First-principles data

When BeCdSn₂P₄ [I4̄, no. 82] is calculated with r2SCANh, the cell volume V (Z = 2) is 358.4 Å³.

When ZrTaTi2Si4 [Pmmm] is calculated with PBEsol, the unit-cell volume is 122.7 Å³, the number of atoms in the cell is 8 and the volume per atom is 15.33 Å³.